RbNa₂VO₄ (space group I4̄2m); r2SCAN; magnetic moment 0.00 μB per formula unit
Ni₁₂ZnGe₃ (space group Im3̄m); BEEF-vdW (remark: another spin order may be lower); magnetic moment 1.89 μB per formula unit
CaHg₂O₂ (space group R3̄m); r2SCAN+rVV10; magnetic moment 0.00 μB per formula unit
Ag2AsO4 (space group Fddd); r2SCAN; magnetic moment 1.00 μB per formula unit
Li₂TaSbO₆ (space group R3̄); r2SCAN; magnetic moment 0.00 μB per formula unit
SmRu₂B₂ (space group Fddd); r2SCAN (remark: 4f moments left out); magnetic moment 0.00 μB per formula unit
Ba₂SnSbO₆ (space group Fm3̄m); r2SCAN+rVV10; magnetic moment 0.00 μB per formula unit
Zr₇Mn₂Ru₂AlO₂ (space group Imm2); r2SCAN; magnetic moment 0.00 μB per formula unit
Mn₄AuZn₃ (space group P4/mmm); PBE (remark: another spin order may be lower); magnetic moment 13.92 μB per formula unit
ScRuZn (space group Imma); r2SCAN; magnetic moment 0.42 μB per formula unit
ScNb₂C₂ (space group R3̄m); r2SCAN; magnetic moment 0.00 μB per formula unit
CaLaCr₂O₆ (space group Pmn2₁); r2SCAN; magnetic moment 0.00 μB per formula unit
InAl4As5 (space group Imm2); r2SCAN+rVV10; magnetic moment 0.00 μB per formula unit
MnPtO₄ (space group P1̄); r2SCAN; magnetic moment 0.00 μB per formula unit
SiTe₂ (space group Ibam); rev-vdW-DF2; magnetic moment 0.00 μB per formula unit
Cu₂SbCl₆ (space group C2); r2SCAN+U+rVV10; magnetic moment 1.00 μB per formula unit
Lu2HgTiO6 (space group R3); r2SCAN; magnetic moment 0.00 μB per formula unit
CsY₂AsTe₂ (space group P3̄m1); r2SCAN+rVV10; magnetic moment 0.00 μB per formula unit
KAuBiBr (space group C2/m); optB86b-vdW; magnetic moment 0.00 μB per formula unit
BaAuTl₃ (space group I4mm); PBE; magnetic moment 0.00 μB per formula unit
LiSiN (space group Cmcm); r2SCAN+rVV10; magnetic moment 0.00 μB per formula unit
SnO (space group R3c); optB86b-vdW; magnetic moment 0.00 μB per formula unit
Os2FeSb (space group Fm-3m); r2SCAN; magnetic moment 4.5 μB per formula unit
1H-CaAlSi; PBE; magnetic moment 0.00 μB per formula unit
Ba2SrLa2Cu2Ti3O15 (space group Pc); r2SCAN+U; magnetic moment 0.00 μB per formula unit
Co₃PdNi₂ (space group P3m1); r2SCAN+rVV10 (remark: another spin order may be lower); magnetic moment 7.40 μB per formula unit
TiNb₂CN₂ (space group P3̄m1); r2SCAN; magnetic moment 0.00 μB per formula unit
TiMn₃O₆ (space group R3); r2SCAN (remark: other calculations of this phase find no net moment); magnetic moment 3.0 μB per formula unit
OsAlCl₆ (space group R3̄m); MVS (remark: not the ground state); magnetic moment 0.00 μB per formula unit
CsHf₃Sb₅ (space group P6/mmm); r2SCAN; magnetic moment 0.00 μB per formula unit
ScPt₂Al (space group P6₃/mmc); r2SCAN; magnetic moment 0.00 μB per formula unit
LiEuPSe₄ (space group Ama2); r2SCAN+D4 (remark: in its own antiferromagnetic order); magnetic moment 0.00 μB per formula unit